Calculated properties

## Hf2ZrIrCu2Al3 (space group Amm2)
r²SCAN results
Hf 5d partial density of states at the Fermi level per eV per Hf atom: 1.07
Zr 4d partial density of states at the Fermi level per eV per Zr atom: 1.08
Ir 5d partial density of states at the Fermi level per eV per Ir atom: 0.42
Cu 3d partial density of states at the Fermi level per eV per Cu atom: 0.19
Al 3p partial density of states at the Fermi level per eV per Al atom: 0.42

## DyIrIn (space group No. 189)
r²SCAN results
Im ε_inter at ħω = 0.5 eV: 71
Im ε_inter at ħω = 0.75 eV: 69
Im ε_inter at ħω = 1 eV: 37
Im ε_inter at ħω = 1.25 eV: 27
Im ε_inter at ħω = 1.5 eV: 25
Im ε_inter at ħω = 2 eV: 14

## Ti₂Zn₃Sn (space group No. 47)
r²SCAN results
ρ_calc: 7.06 g cm⁻³
cohesive energy per atom: 3.09 eV per atom
density of states at the Fermi level: 0.459 per eV per atom

## HfTiMoPt (space group No. 216)
r²SCAN results
plasma energy ħω_p: 3.01 eV
√⟨v_F²⟩: 3.93 ×10⁵ m/s
bulk resistivity × electron mean free path: 23.0 ×10⁻¹⁶ Ω m²

## chalcopyrite copper gallium sulfide (space group No. 122), conduction-band electrons
HSE06 + spin-orbit coupling results
Seebeck coefficient α for a doping density of 1e+18/cm³ at 900 K: -434 μV K⁻¹
Seebeck coefficient α for a doping density of 1e+19/cm³ at 900 K: -243 μV K⁻¹
Seebeck coefficient α for a doping density of 1e+20/cm³ at 900 K: -93 μV K⁻¹

## Ag₃Au₄Zn₂ (space group No. 12)
r²SCAN results
zinc electric field gradient (Vzz): 2.70 ×10²¹ V/m²
(Vxx − Vyy)/Vzz at the Zn site: 0.04
absolute value of the nuclear quadrupole coupling constant of zinc: 7.96 MHz
frequency of the uppermost Zn NQR line: 2.39 MHz

## amorphous Zn₀.₆In₀.₄O₁.₂
r²SCAN+rVV10 results
remark: a learned potential made the glass; this method failed its lab check; its conductivities tend to be low
thermal conductivity at 300 K from Allen-Feldman theory: 0.766 W/mK
thermal diffusivity D at T = 300 K: 0.293 mm²/s

## CaLuO(BO₃) (space group No. 62)
r²SCAN shifted to the HSE06 gap results
energy at which direct absorption first reaches 1 per micrometre: 6.24 eV
computed E_onset − Eg: 0.15 eV
energy at which direct absorption first reaches 10 per micrometre: 7.77 eV
absorption coefficient at 589 nm from direct transitions: 0.00 per μm
ideal solar cell efficiency η (thickness L = 0.5 μm, direct absorption): 0.0 %

## C₁₆H₁₄CdO₇ (space group No. 2)
r²SCAN+rVV10 results
Pugh ratio (K/G): 2.19
longitudinal wave velocity: 4.64 km s⁻¹
vt: 2.47 km s⁻¹
vm: 2.76 km s⁻¹
Debye temperature: 396 K
minimal lattice thermal conductivity (k_min): 1.2 W/mK

## GdFeO3-type TbVO₃
r²SCAN+U results
modulus of rigidity (G): 94 GPa

## Na₃AlAs₂ (space group No. 72), conduction-band electrons
HSE06 + spin-orbit coupling results
Seebeck coefficient α for a doping density of 1e+18/cm³ at 300 K: -265 μV K⁻¹
Seebeck coefficient α for a doping density of 1e+19/cm³ at 300 K: -102 μV K⁻¹
Seebeck coefficient α for a doping density of 1e+20/cm³ at 300 K: -64 μV K⁻¹

## Ag₂Be₁₇S₁₈ (space group No. 113)
r²SCAN results
net magnetic moment μ: 0.00 μB/atom

## BaAu₈Zn₄ (space group No. 139)
r²SCAN results
plasma energy ħω_p: 5.28 eV
√⟨v_F²⟩: 8.57 ×10⁵ m/s
bulk resistivity × electron mean free path: 15.8 ×10⁻¹⁶ Ω m²
ωp,min: 4.81 eV
largest principal plasma frequency: 5.50 eV
resistivity × MFP along the best axis: 14.7 ×10⁻¹⁶ Ω m²

## MnNbVO₆ (space group No. 11)
HSE results
computed Eg: 2.45 eV

## LiCeF₅ (space group No. 88)
r²SCAN results
occupation n_5d per Ce atom: 1.1
band center ε_5d − E_VBM of occupied Ce states: -2.34 eV
occupation n_4f per Ce atom: 0.7
band center ε_4f − E_VBM of occupied Ce states: -1.21 eV
occupation n_2p per F atom: 5.5
band center ε_2p − E_VBM of occupied F states: -1.19 eV

## Cu₂SiSe₃ (space group No. 9), conduction-band electrons
HSE06 + spin-orbit coupling results
maximum S²σ/τ at 300 K: 6.5 ×10¹⁰ W/(m K² s)
maximum S²σ/τ at 600 K: 17 ×10¹⁰ W/(m K² s)
maximum S²σ/τ at 900 K: 26 ×10¹⁰ W/(m K² s)

## BaCaGe₂ (space group No. 62)
r²SCAN results
real dielectric function ε1(633 nm): 13
absorptive part ε2 of the complex permittivity for 633 nm light: 12

## Ca₂RuRhSi₂ (space group No. 115)
r²SCAN results
elastic modulus c11: 200 GPa
elastic modulus c12: 65.2 GPa
elastic modulus c13: 43.3 GPa
elastic modulus c33: 81.9 GPa
elastic modulus c44: 42.5 GPa
elastic modulus c66: 97.2 GPa

## WTaCu₂ (space group No. 187)
PET-OMAD-S (machine-learned potential) results
minimum optical phonon frequency ω_min at the Γ point (imaginary modes negative): 58.85 cm-1

## Ca₃Sc₂Bi₄ (space group No. 12)
r²SCAN+rVV10 results
volume-normalized absorption cross section of a small nanosphere in water (400–700 nm): 13 μm²/μm³
volume-normalized absorption cross section of a small nanosphere in water (700–1350 nm): 3.1 μm²/μm³

## AlGa₃NPAs₂ (space group No. 8)
r²SCAN results
bulk elastic modulus: 96 GPa

## CdCu₃O₄ (space group No. 160)
r²SCAN results
density of electronic states g(E) within roughly 0.2 eV on either side of the Fermi level: 0.934 states/eV per atom

## Na₂BaSiO₄ (space group No. 121)
r²SCAN results
E(VB) − E(VB−1): 0.13 eV

## Tb₂O₂(CO₃) (space group No. 63)
r²SCAN results
electron effective mass for density of states calculations: 1.8 m_0
conduction-band effective DOS at 300 K: 6.2e+19 cm^-3
gap to the next-higher conduction band: 0.00 eV
hole mass: 1.7 m_0
hole density-of-states effective mass: 2.9 m_0
NV (300 K): 1.2e+20 cm^-3

## LuBiO4 (space group C2/c), at 600 K
r²SCAN results
lattice component of thermal conductivity (κl): 2.1 W/mK
lattice thermal conductivity κ_pure of isotopically pure material: 2.1 W/mK
κ_lat (grain size 100 nm): 1.8 W/mK
thermal diffusivity due to phonons: 0.68 mm²/s
volumetric specific heat at constant volume: 3.06 MJ/(m³ K)
Cv-weighted anharmonic phonon linewidth as % of frequency: 6.4

## Ca₆Bi₃P (space group No. 12)
r²SCAN+rVV10 results
atomic volume: 34.7 Å³/atom

## ZrCoZnIn (space group F-43m)
r²SCAN results
elastic modulus c11: 149 GPa
elastic modulus c12: 95.1 GPa
elastic modulus c44: 73.2 GPa

## GeSe₂S (space group No. 33)
r²SCAN results
atomic volume: 27.4 Å³/atom

## BaH₂TeO₂F₄ (space group No. 31)
r²SCAN results
highest infrared-active longitudinal optical mode frequency: 3545 cm-1

## Li4MnTaO6 (space group C2)
r²SCAN+U results
manganese electric field gradient (Vzz): 5.92 ×10²¹ V/m²
(Vxx − Vyy)/Vzz at the Mn site: 0.11
absolute value of the nuclear quadrupole coupling constant of manganese: 47.2 MHz
frequency of the uppermost Mn NQR line: 14.1 MHz
tantalum electric field gradient (Vzz): -14.7 ×10²¹ V/m²
(Vxx − Vyy)/Vzz at the Ta site: 0.11

## Hf3Pd4Sb4 (space group I-42m)
r²SCAN results
atomic volume: 22.6 Å³/atom

## monoclinic europium orthosilicate
r²SCAN results
silicon electric field gradient (Vzz): 1.18 ×10²¹ V/m²
(Vxx − Vyy)/Vzz at the Si site: 0.61